Task: estimate the PBE result for Pd2Ni2GeSi3 (space group Pm).
Answer: conventional cell volume (8 atoms) 112.7 Å³ and volume per atom 14.09 Å³

Task: estimate the PET-OMat-S (machine-learned potential) result for PtInPb (space group P4/nmm).
Answer: unit cell volume (6 atoms) 147.5 Å³

Task: estimate the r2SCAN result for LiIrGa (space group P63/mmc).
Answer: unit-cell volume (Z = 2) 76.74 Å³

Q: What does r2SCAN give for YLuC3N6 (space group Cm)?
A: The volume of the unit cell (Z = 2) is 273.1 Å³.

Task: estimate the HSE06 result for CoSi (space group C2/m).
Answer: cell volume V (Z = 8) 181.2 Å³

Task: estimate the PBE+D3(BJ) result for CdCl2 (space group R-3m).
Answer: volume of the conventional unit cell (hexagonal axes) 227.1 Å³, number of formula units Z 3 and volume per atom 25.24 Å³

Q: What does r2SCAN give for ZnSnGeO5 (space group C2/c)?
A: The cell volume is 416.7 Å³ and the number of atoms in the cell is 32.

Q: What does PBEsol give for LuCu2O4 (space group I41/a)?
A: The conventional cell volume is 292.6 Å³ and the number of formula units Z is 4.

Q: What does r2SCAN give for La3FeO6 (space group Cmc21)?
A: The unit cell volume (Z = 4) is 634.0 Å³.

Task: estimate the EAM (force field) result for face-centered cubic Al.
Answer: volume of the conventional unit cell 66.44 Å³ and number of atoms in the cell 4

Q: What does r2SCAN give for Sr4ON2 (space group P21/c)?
A: The cell volume V is 300.3 Å³, the number of formula units Z is 2 and the volume per atom is 21.45 Å³.

Task: estimate the RPBE result for La2BiFeO6 (space group P-6m2).
Answer: unit cell volume 170.5 Å³ and number of atoms in the cell 10